C10H17N3O5 in P-1; r2SCAN+rVV10 shifted to the HSE06 gap; refractive index in the long-wavelength limit 1.66; high-frequency dielectric constant ε∞ 2.75; refractive index at a wavelength of 589 nm 1.68; optical anisotropy Δn in the long-wavelength limit 0.182; optical anisotropy Δn (589 nm) 0.201; Abbe's number 35
Zr2PdSi2 in Immm, +3% uniaxial strain along [010]; MS1; electronic density of states near the Fermi level (within about 0.2 eV) 0.557 states/eV per atom; energy relative to the unstrained structure 9.444 meV/atom; stress along the uniaxial loading direction (positive for tension) 5.902 GPa
KCuS in Pnma; r2SCAN+rVV10 with HSE06 band edges (remark: only lower bounds); p-type limit of EF − EV 0.53 eV; n-type pinning energy below the conduction band minimum 0.52 eV
Sr3Al2TaO9 in P-3m1; r2SCAN meta-GGA; second-order elastic constant C11 330 GPa; second-order elastic constant C12 111 GPa; second-order elastic constant C13 98.4 GPa; second-order elastic constant C33 343 GPa; second-order elastic constant C44 104 GPa; second-order elastic constant C14 13.9 GPa
NdFe3(BO3)4 (neodymium ferroborate) in R32, (10-11) face, terminated by O over O and B and, on the other side, terminated by O over O and Fe; r2SCAN+U; averaged surface energy E_surf 0.85 J m-2; energy of occupied surface states above the valence band maximum 0.71 eV; average tensile surface stress (τ11 + τ22)/2 2.2 N/m
Gd(NO3)(OH)2 in P21; r2SCAN+rVV10; hole effective mass at 10° from the a axis 14 m0; hole mass along the b-axis 14 m0; valence-band hole effective mass at an angle of 10° to the reciprocal axis c* 24 m0
C9H7BrN2O4 in P2_1; r2SCAN+rVV10; ΔEf -0.2 eV/atom
Tl3Fe2PaO6 in P-3m1; r2SCAN+U; n-type DOS effective mass 1.7 m0; effective conduction band density of states (300 K) 5.7e+19 cm⁻³; spacing of the two lowest conduction bands in the spin channel of the CBM 0.18 eV; effective mass of a hole (m*h) 10 m0; hole density-of-states effective mass 10 m0; effective density of states in the valence band at 300 K 8.5e+20 cm⁻³